DFT results

crystal & symmetry & method & result \\
\hline
monoclinic Ba$_{6}$IrPd & C2/m & r²SCAN+rVV10 & cohesive energy of the solid 3.43 eV per atom; theoretical density 4.83 g/cm3; DFT+SOC formation energy -0.240 eV per atom \\
Ba2Sr3Ca4 & C2/m & r2SCAN & cohesive energy of the solid 1.95 eV per atom; theoretical density 2.47 g/cm3 \\